Simulation summary

Crystal	Symmetry	Theory	Mean distance from the Sb site to its 6 nearest neighbours [Å]
Sr2AuSbO6	C2/m	DFT (r2SCAN)	2.000